At the HSE12s level, a (001)-oriented slab of Y3AlSe2 (approximately 13 Å thick, indexed in the ordered unit cell, with Sc on the outermost Y sites) shows a computed electronic band gap of 0.00 eV.

At the DFT-r2SCAN level, 3R-ZrCl2 shows a computed electronic band gap of 1.05 eV.

According to DFT-r2SCAN, Fe6Ge2N in P4/mmm, no. 123 has a shear modulus of 65.0 GPa, an elastic modulus of 171 GPa, a Poisson's coefficient ν of 0.32, a ρ_calc of 7.77 g cm⁻³, a bulk modulus (K) of 154 GPa and a universal anisotropy index A^U of 0.95.

According to r2SCAN+rVV10 shifted to the HSE06 gap, C7H4CuNS2 in I-4 has a refractive index at 589 nm (E ⊥ c) of 2.04 and a refractive index along the c axis at 589 nm of 2.28.

According to DFT-HSE06, the (010) surface of ZnNi4O5 in C2/m, no. 12 (outermost layer ZnNi4O5, subsurface ZnNi4O5, from the bulk band edges) has a VBM depth below vacuum of 5.98 eV.

According to DFT-r2SCAN, Ag5NpS5 in C2/m has a Fermi-level density of states g(EF) in the presence of SOC of 0.27 per eV per atom.

According to DFT-PBEsol, Nb2CrMn in Fm-3m, no. 225 (-2% uniaxial strain parallel to [001]) has a lowest q = 0 optical phonon frequency ν_opt (minus sign if imaginary) of 234.1 cm^-1.

According to DFT-r2SCAN, Nb6InSb in Pm-3 has a shear modulus of 46 GPa and an elastic modulus of 128 GPa.